Computed values

HSE06 gives trigonal Al4P3As [P3m1, trigonal] a unit cell volume (8 atoms) of 168.8 Å³. HSE06 gives hexagonal Al3CoY3Si2 [P-62m, hexagonal] a unit cell volume of 167.9 Å³, a number of formula units Z of 1 and a volume per atom of 18.66 Å³.